First-principles data

crystal; symmetry; case; functional; result
(010) monoclinic Ca2Cu2Sn surface; C2/c; 8.4 Å thin film; DFT (PBEsol); work function φ 3.23 eV
orthorhombic NaSrFeF6; P2_12_12_1; at 300 kelvin; r2SCAN+U; "50% thermal conductivity accumulation frequency 39 cm⁻¹; 90% thermal conductivity accumulation frequency 201 cm⁻¹"